Calculated properties

Formula & Space group & Case & Functional & Remark & Formation energy for E$_F$ in the middle of the band gap [eV] \\
\hline
ScAlTeO$_6$ & P$\bar{3}$1c & Mg at the Al position, growth conditions most conducive to defect formation & r²SCAN with HSE06 band edges & further charges may be stable & 0.54 \\
Ag$_2$ZnSiS$_4$ & Pc & S vacancy, lattice site 2a (0.82 0.34 0.72), growth environment most favourable for its incorporation & r²SCAN with HSE06 band edges & further charges may be stable & 1.94 \\
double perovskite Ba$_2$ZnMoO$_6$ & - & Zn on the Ba site, growth conditions most conducive to defect formation & r²SCAN with HSE06 band edges & - & 2.89 \\
Ge$_3$Sb$_2$O$_9$ & P6$_3$/m & interstitial O, growth conditions most conducive to defect formation & r²SCAN+rVV10 with HSE06 band edges & further charges may be stable & 1.71 \\
MgCd2ZnSe4 & I-4 & Li on Zn's site, in the growth that favours it most & r²SCAN+rVV10 with HSE06 band edges & further charges may be stable & 0.32 \\
ZnSnAsP & I2$_1$2$_1$2$_1$ & O at the P position, growth conditions most conducive to defect formation & r²SCAN with HSE06 band edges & - & 2.02 \\
ZnInAlO4 & Cmcm & Mg on Al's site, in the growth that favours it most & r²SCAN with HSE06 band edges & further charges may be stable & 1.04 \\
barium yttrium oxide & Pnma & Ho at the Y position, Wyckoff position 4c at (0.08, 0.25, 0.89), growth conditions giving the defect its lowest formation energy & r²SCAN with HSE06 band edges & - & 0.09 \\
K$_2$Mg$_2$AsP & P4mm & Al at the Mg position, growth conditions most conducive to defect formation & r²SCAN+rVV10 with HSE06 band edges & - & 0.03 \\
RbMgAsI6 & P312 & Ge on As's site, in equilibrium with the phases into which the crystal would decompose & r²SCAN+rVV10 with HSE06 band edges & - & 0.17 \\
BaGa2Se4 & Cccm & interstitial Ga, in the growth that favours it most & r²SCAN+rVV10 with HSE06 band edges & further charges may be stable & 0.54 \\
Hg$_2$GeSiAs$_4$ & I$\bar{4}$ & Hg vacancy, Wyckoff position 2c at (0, 0.5, 0.25), growth conditions giving the defect its lowest formation energy & r²SCAN+rVV10 with HSE06 band edges & - & 0.95 \\
AgZnAsO$_4$ & I$\bar{4}$ & Li at the Zn position, atomic chemical potentials pinned by the products of host decomposition & r²SCAN with HSE06 band edges & further charges may be stable & 0.90 \\
ZnP$_2$S$_6$ & C2/c & N at the S position, at (0.15, 0.44, 0.58), Wyckoff 8f, defect E$_{form}$ minimized over allowed chemical potentials & r²SCAN with HSE06 band edges & further charges may be stable & 1.12 \\
Sc2Se2S & C2/m & N on S's site, in the growth that favours it most & r²SCAN with HSE06 band edges & - & 1.29 \\
antimonous sulfate & P2$_1$/c & Cu interstitial defect, growth conditions most conducive to defect formation & r²SCAN with HSE06 band edges & - & 1.48 \\
elemental silicon & - & Te substitutional, growth conditions most conducive to defect formation & r²SCAN with HSE06 band edges & further charges may be stable & 1.96 \\
heidornite (Na$_2$Ca$_3$B$_5$O$_8$(SO$_4$)$_2$(OH)$_2$Cl) & - & O vacancy, at (0.22, 0.03, 0.39), Wyckoff 8f, defect E$_{form}$ minimized over allowed chemical potentials & r²SCAN with HSE06 band edges & further charges may be stable & 2.11 \\
Ba$_4$B$_2$ON$_4$ & Cmce & Co at the Ba position, at (0, 0.19, 0.31), Wyckoff 8f, defect E$_{form}$ minimized over allowed chemical potentials & r²SCAN with HSE06 band edges & - & 3.01 \\
corundum-type gallium sesquioxide & - & H interstitial defect, growth conditions most conducive to defect formation & r²SCAN with HSE06 band edges & - & 0.55 \\
ordered Cd$_{0.25}$Zn$_{0.75}$S & P$\bar{4}$3m & N at the S position, growth conditions most conducive to defect formation & r²SCAN with HSE06 band edges & further charges may be stable & 2.22 \\
chalcopyrite CdSnP2 & I-42d & Cd on Sn's site, in the growth that favours it most & r²SCAN+rVV10 with HSE06 band edges & - & 1.31 \\
thorium oxide selenide & P4/nmm & interstitial O, growth conditions most conducive to defect formation & r²SCAN with HSE06 band edges & further charges may be stable & 2.24 \\
kesterite AZTS & - & Sr at the Ag position, Wyckoff position 2c at (0, 0.5, 0.25), growth conditions giving the defect its lowest formation energy & r²SCAN with HSE06 band edges & - & 0.87 \\
Ag3NSeO3 & R3c & N vacancy, in equilibrium with the phases into which the crystal would decompose & r²SCAN with HSE06 band edges & Its formation energy is below zero at every Fermi level, so either the crystal takes up this defect in bulk, or a competing phase that would limit it isn't listed & -0.95 \\
ordered Mg$_{0.5}$Zn$_{0.5}$Se & P3m1 & Mg vacancy, growth conditions most conducive to defect formation & r²SCAN+rVV10 with HSE06 band edges & - & 1.54 \\
NaSmSe2 & R-3m & interstitial Na, in the growth that favours it most & r²SCAN+rVV10 with HSE06 band edges & - & 0.03 \\
Y$_3$CuGeSe$_7$ & P6$_3$ & Al at the Ge position, growth conditions most conducive to defect formation & r²SCAN with HSE06 band edges & - & 0.25 \\
ordered Hg$_{0.5}$Cd$_{0.5}$S & Pna2$_1$ & Li at the Cd position, growth conditions most conducive to defect formation & r²SCAN+rVV10 with HSE06 band edges & - & 0.41 \\
KSrCoH6 & F-43m & Ho on Sr's site, in equilibrium with the phases into which the crystal would decompose & r²SCAN with HSE06 band edges & further charges may be stable & -0.13 \\
cotunnite hafnium(IV) oxide & Pnma & interstitial O, growth conditions most conducive to defect formation & r²SCAN with HSE06 band edges & - & 3.63 \\
perovskite calcium zirconium sulfide & Pnma & interstitial Zr, growth conditions most conducive to defect formation & r²SCAN with HSE06 band edges & further charges may be stable & 0.24 \\